Computed values

La3Rh7Sb4 in C2/m, #12 / DFT (r2SCAN) / interband ε2 (0.5 eV): 64 / interband ε2 (0.75 eV): 41 / interband ε2 (1 eV): 39 / interband ε2 (1.25 eV): 28 / interband ε2 (1.5 eV): 24 / interband ε2 (2 eV): 19
N4O2Zr9 in P-3c1, #165 / DFT (r2SCAN) / interband ε2 (0.5 eV): 41 / interband ε2 (0.75 eV): 31 / interband ε2 (1 eV): 27 / interband ε2 (1.25 eV): 22 / interband ε2 (1.5 eV): 21 / interband ε2 (2 eV): 14
Si7Ti4Zn in I-4m2, #119 / DFT (r2SCAN) / interband ε2 (0.5 eV): 55 / interband ε2 (0.75 eV): 28 / interband ε2 (1 eV): 25 / interband ε2 (1.25 eV): 31 / interband ε2 (1.5 eV): 24 / interband ε2 (2 eV): 24
B2Mo3 in Immm, #71 / DFT (r2SCAN) / interband ε2 (3 eV): 20 / interband ε2 (5 eV): 15
I2La in I4/mmm, #139 / r²SCAN+rVV10 / interband ε2 (3 eV): 0.61 / interband ε2 (5 eV): 5.7
Ga2Rh5Y2Zn in P4/mbm, #127 / DFT (r2SCAN) / interband ε2 (3 eV): 11 / interband ε2 (5 eV): 8.9
AgCu3 in P-1, #2 / DFT (r2SCAN) / interband ε2 (0.5 eV): 10 / interband ε2 (0.75 eV): 2.7 / interband ε2 (1 eV): 1.1 / interband ε2 (1.25 eV): 0.56 / interband ε2 (1.5 eV): 0.35 / interband ε2 (2 eV): 5.7
Rh2SbSi in P21/m, #11 / DFT (r2SCAN) / interband ε2 (3 eV): 15 / interband ε2 (5 eV): 12
Y4Ni3In16 in P4/mmm / DFT (r2SCAN) / interband ε2 (3 eV): 15 / interband ε2 (5 eV): 6.7
B2Hf2Ru5Zr in P4/mbm, #127 / DFT (r2SCAN) / interband ε2 (0.5 eV): 55 / interband ε2 (0.75 eV): 36 / interband ε2 (1 eV): 21 / interband ε2 (1.25 eV): 15 / interband ε2 (1.5 eV): 14 / interband ε2 (2 eV): 20
SbZr2 in P-62m, #189 / DFT (r2SCAN) / interband ε2 (0.5 eV): 42 / interband ε2 (0.75 eV): 36 / interband ε2 (1 eV): 29 / interband ε2 (1.25 eV): 42 / interband ε2 (1.5 eV): 39 / interband ε2 (2 eV): 19
NS2Se3Y6 in C2/m, #12 / DFT (r2SCAN) / interband ε2 (0.5 eV): 28 / interband ε2 (0.75 eV): 54 / interband ε2 (1 eV): 20 / interband ε2 (1.25 eV): 11 / interband ε2 (1.5 eV): 12 / interband ε2 (2 eV): 6.9